Hg3 Se4 Te2 Zn3 (P3m1, #156) was studied in r2SCAN, where its unit cell volume equals 336.0 Å³, its number of atoms in the cell equals 12 and its volume per atom equals 28.00 Å³.

Pb4HgSnTe6 (P-3m1) was studied in SevenNet-l3i5 (machine-learned potential), where its unit cell volume (Z = 1) equals 407.6 Å³.